We ran r²SCAN+rVV10 on amorphous SiON (37.5 at.% Si, 37.5 at.% O and 25 at.% N) (remark: a learned potential made the glass) and found that its harmonic heat capacity (500 K) is 0.963 J/(g K) and its harmonic heat capacity (600 K) is 1.03 J/(g K).
We ran r²SCAN+rVV10 on amorphous zinc indium zirconium oxide (In/(Zn+In+Zr) = 0.22, Zr/(Zn+In+Zr) = 0.14) (remark: a learned potential made the glass) and found that its harmonic heat capacity (100 K) is 0.209 J/(g K), its harmonic heat capacity (150 K) is 0.300 J/(g K), its harmonic heat capacity (200 K) is 0.368 J/(g K), its harmonic heat capacity (250 K) is 0.416 J/(g K), its harmonic heat capacity (300 K) is 0.450 J/(g K) and its harmonic heat capacity (400 K) is 0.492 J/(g K).
When amorphous Se-Ge-S (9 at.% Ge and 8 at.% S, balance Se) is calculated with r²SCAN+rVV10 (remark: a learned potential made the glass), the harmonic heat capacity (100 K) is 0.231 J/(g K), the harmonic heat capacity (150 K) is 0.274 J/(g K), the harmonic heat capacity (200 K) is 0.296 J/(g K), the harmonic heat capacity (250 K) is 0.308 J/(g K), the harmonic heat capacity (300 K) is 0.316 J/(g K) and the harmonic heat capacity (400 K) is 0.323 J/(g K).
We ran r²SCAN+rVV10 on amorphous AlHfSiON (23.9 at.% Al, 10.5 at.% Hf, 6.1 at.% Si, 40.5 at.% O and 19 at.% N) (remark: a learned potential made the glass) and found that its harmonic heat capacity (100 K) is 0.149 J/(g K), its harmonic heat capacity (150 K) is 0.246 J/(g K), its harmonic heat capacity (200 K) is 0.331 J/(g K), its harmonic heat capacity (250 K) is 0.401 J/(g K), its harmonic heat capacity (300 K) is 0.456 J/(g K) and its harmonic heat capacity (400 K) is 0.533 J/(g K).
When amorphous Co68B32 is calculated with r²SCAN (remark: a learned potential made the glass), the harmonic heat capacity (500 K) is 0.529 J/(g K) and the harmonic heat capacity (600 K) is 0.541 J/(g K).
We ran r²SCAN+rVV10 on amorphous AlHfON (21.4 at.% Al, 16.8 at.% Hf, 53.7 at.% O and 8 at.% N) (remark: a learned potential made the glass) and found that its harmonic heat capacity (100 K) is 0.136 J/(g K), its harmonic heat capacity (150 K) is 0.216 J/(g K), its harmonic heat capacity (200 K) is 0.285 J/(g K), its harmonic heat capacity (250 K) is 0.339 J/(g K), its harmonic heat capacity (300 K) is 0.382 J/(g K) and its harmonic heat capacity (400 K) is 0.438 J/(g K).
When amorphous titanium niobium hafnium oxide (Nb/(Ti+Nb+Hf) = 0.19, Hf/(Ti+Nb+Hf) = 0.12) is calculated with r²SCAN+rVV10 (remark: a learned potential made the glass), the harmonic heat capacity (100 K) is 0.199 J/(g K), the harmonic heat capacity (150 K) is 0.318 J/(g K), the harmonic heat capacity (200 K) is 0.411 J/(g K), the harmonic heat capacity (250 K) is 0.482 J/(g K), the harmonic heat capacity (300 K) is 0.535 J/(g K) and the harmonic heat capacity (400 K) is 0.603 J/(g K).
We ran r²SCAN+rVV10 on amorphous Te-As-S-Se (20 at.% As, 13 at.% S and 7 at.% Se, balance Te) (remark: a learned potential made the glass) and found that its harmonic heat capacity (500 K) is 0.243 J/(g K) and its harmonic heat capacity (600 K) is 0.244 J/(g K).